N12 run on Cd2PbTe3 [#44] finished: average high-frequency dielectric constant = 8.571, n_∞ (orientational average) = 2.928
GGA-PBEsol run on SrHfS3 [I4/mcm] finished: ΔE_f = -1.82 eV/atom
r2SCAN+rVV10 shifted to the HSE06 gap run on Br6CsSnY [#149] finished: E_onset (direct absorption, α = 1/μm) = 4.17 eV, computed onset–gap separation (E_onset − E_gap) = 0.00 eV, E_onset (direct absorption, α = 10/μm) = 4.24 eV, direct-transition absorption coefficient α(589 nm) = 0.00 per μm, photovoltaic efficiency limit of a 0.5 μm film from direct optical transitions = 0.0 %
r²SCAN run on C2TiZr [#164], on the lattice of ZrTiN2 finished: average nearest-neighbour interatomic distance = 2.180 Å, ⟨d_NN⟩ (C site, 6-fold coordination) = 2.214 Å